Calculated properties

crystal  space group  system  method  remark  result  experiment
Ag4Zn  Immm  -  r2SCAN  -  average Bader charge of Ag -0.07 e; average Bader charge of Zn 0.29 e  -
As3Ga2In2Sb  P3m1  (0001)-plane biaxial strain: -1%  GFN1-xTB (tight binding)  without LO-TO splitting  highest Γ-point phonon frequency 252 cm^-1  -
C3Si2  C2/m  uniaxial [100] strain of -1%  PBEsol  -  calculated smallest valence-to-conduction band gap at the same k-point 1.224 eV  -
FKSeTl2  P21/m  -  r²SCAN+rVV10  -  hole density-of-states effective mass 2.3 mₑ; effective density of states at the valence band edge at 300 K 8.7e+19 cm⁻³; E(VB) − E(VB−1) 0.04 eV  -
Zn0.25Mn0.75S  F-43m  randomly mixed alloy  r2SCAN  -  site-averaged size of the atomic-sphere spin moment on manganese 4.13 Bohr magnetons  -
NiPtS2  I4122  -  PET-OMat-S (machine-learned potential)  -  Hill-averaged shear modulus GH 31.10 GPa; modulus of elasticity (Hill average) 85.28 GPa; maximum phonon frequency at Γ (simulation cell) 430.5 cm^-1; ΔE_mix vs. P42/mmc PtS and P42/mmc NiS 20.59 meV atom⁻¹; Poisson's ratio (Voigt–Reuss–Hill average) 0.371; longitudinal acoustic velocity (polycrystalline average) 4.475 km/s  -
Ba2O7Sb2  Imma  -  HSE06  -  calculated smallest valence-to-conduction band separation at the same k-point 3.21 eV; calculated Eg^SOC 2.86 eV  -
antipolar orthorhombic HfO2  -  -  r2SCAN  -  high-frequency relative permittivity 4.73; ionic dielectric constant ε_ion 15.9; refraction index 2.18; optical birefringence 0.053; R (below Eg) 0.137; electronic polarisability 4.39 Å³ per formula unit  HfO2 (phase not stated): electronic permittivity = 4 (refractive index squared), refractive index = 1.95 (infrared)
Pd2V  Immm  uniaxial [001] strain of -2.4%  PET-MAD-S 1.6 (machine-learned potential)  without LO-TO splitting  highest Γ-point phonon frequency 235 cm^-1  -
BiMg2ScO6  R3  holes  r²SCAN with spin–orbit coupling  -  Seebeck coefficient at 900 K and a carrier concentration of 1e+18 cm⁻³ 908 μV K⁻¹; Seebeck coefficient at 900 K and a carrier concentration of 1e+19 cm⁻³ 710 μV K⁻¹; Seebeck coefficient at 900 K and a carrier concentration of 1e+20 cm⁻³ 511 μV K⁻¹; Seebeck coefficient at 900 K and a carrier concentration of 1e+21 cm⁻³ 313 μV K⁻¹  -
BaNiSi  P213  -  r2SCAN  -  plasma frequency ωp 2.16 eV; RMS Fermi velocity 4.22 ×10⁵ m/s; bulk resistivity × electron mean free path 44.7 ×10⁻¹⁶ Ω m²  -
Nb0.37Al0.35La0.28O1.87 glass  -  -  r²SCAN+rVV10  a learned potential made the glass  cv (harmonic, 100 K) 0.191 J/(g K); cv (harmonic, 150 K) 0.287 J/(g K); cv (harmonic, 200 K) 0.363 J/(g K); cv (harmonic, 250 K) 0.421 J/(g K); cv (harmonic, 300 K) 0.465 J/(g K); cv (harmonic, 400 K) 0.523 J/(g K)  -
Ag24O32P7Ta  I23  -  r²SCANh  -  net magnetic moment μ 0.00 μ_B/atom  -
Ga2Ge3InLa3Y3  C2  +3% equibiaxial strain in (001), other strain components zero  r2SCAN  -  frequency of the lowest Γ-point optical mode (negative values denote imaginary frequencies) 63.69 cm^-1  -
Br2CuFr  P42/m  -  r²SCAN with spin–orbit coupling  -  r²SCAN bandgap including SOC 2.20 eV  -
O8Rb3Ru2Tl  P-3m1  -  r2SCAN  -  VB1–VB2 splitting in the spin channel of the VBM 0.00 eV  -
FeSi-type SbZr  -  -  r2SCAN  -  calculated E_gap 0.00 eV  -
Nb5Ta4Ti2  P-1  -  r2SCAN  -  colour parameter L* 75; a* (CIELAB colour) 5; CIE b* -1; metric chroma C*ab 5  -
Mg6SSe4Te  Cm  -  SCAN  -  hole effective mass mh* harmonically averaged over directions 0.594 mₑ  -
IrTa  Pmma  -  r2SCAN  -  avg. Im ε_inter for λ from 800 to 2500 nm 46  -
In2MgO4  Imma  -  r2SCAN  -  r.m.s. amplitude of vibration of magnesium parallel to the a axis at 298 K 0.075 Å; rms displacement of Mg along the b axis at 298 K 0.079 Å; rms displacement of Mg along c at 298 K 0.074 Å; r.m.s. amplitude of vibration of indium parallel to the a axis at 298 K 0.069 Å; rms displacement of In along the b axis at 298 K 0.066 Å; rms displacement of In along c at 298 K 0.068 Å  -
HgK2Po4Sn  I-42m  -  r²SCAN+rVV10  -  shortest Sn–Po distance 2.89 Å; shortest Hg–Po distance 2.98 Å; shortest K–Po distance 3.68 Å  -
CFe2GaY  Cmcm  -  r2SCAN  -  Y 4d PDOS per atom integrated over occupied states 2.1; Fe 3d PDOS per atom integrated over occupied states 6.7; normalized first moment of the occupied Fe 3d projected density of states about EF -2.51 eV; Ga 4s PDOS per atom integrated over occupied states 1.3; normalized first moment of the occupied Ga 4s projected density of states about EF -7.09 eV; Ga 4p PDOS per atom integrated over occupied states 2.5  -
Pd2Pt3W  Cmmm  -  r2SCAN  -  stiffness matrix element C44 111 GPa; stiffness matrix element C55 129 GPa; stiffness matrix element C66 122 GPa  -
CaIrSi2  Cmcm  -  r2SCAN  -  formation energy per atom -0.74 eV atom⁻¹  -
AlO3Sc  P21/m  -  HSE06+BSE  -  ground-state direct-exciton binding energy 1.527 eV; EX (lowest bright state) 5.538 eV; n(589 nm) with excitonic effects 1.873  -
Na3OCl (110)/BeTe (110)  -  -  r²SCAN+rVV10  -  interfacial work of separation 0.198 J m⁻²; minimum distance across the interface d_min 3.22 Å; interface dipole (ID) -0.551 eV  -
LiMgPdSn-type CoRuSiV  -  -  r2SCAN  -  V 3d projected DOS at the Fermi level (states/eV per V atom) 0.62; Co 3d projected DOS at the Fermi level (states/eV per Co atom) 0.26; Ru 4d projected DOS at the Fermi level (states/eV per Ru atom) 0.21; Si 3p projected DOS at the Fermi level (states/eV per Si atom) 0.12  -
FePd6Au  P4/mmm  on the lattice of FePd6Ni  PBEsol  -  density of states within about 0.2 eV of the Fermi energy 0.931 states/eV per atom; degree of spin polarisation around EF -24.05 %; maximum site-projected spin moment 3.256 Bohr magnetons  -
YMgB4  Pbam  -  r2SCAN  -  mean Y Bader volume 13.5 Å3; mean Mg Bader volume 4.8 Å3; mean B Bader volume 11.6 Å3  -
cristobalite-like BO4P  -  positive charge carriers (holes)  HSE06 with spin–orbit coupling  -  peak relaxation-time-normalized power factor at 300 K 38 ×10¹⁰ W/(m K² s); peak relaxation-time-normalized power factor at 600 K 39 ×10¹⁰ W/(m K² s); peak relaxation-time-normalized power factor at 900 K 34 ×10¹⁰ W/(m K² s)  -
GaN/Al0.125Ga0.875N heterostructure (substrate: GaN(10−10))  -  -  HSE06 with spin–orbit coupling  this method failed a lab check: barrier for holes  VBM of GaN relative to Al0.125Ga0.875N 0.0714 eV  -